DFT results

With DFT-r2SCAN, we obtain for orthorhombic KTaB₂O₆ (Pmn2₁, #31) an atomization energy per atom with SOC of 6.55 eV per atom.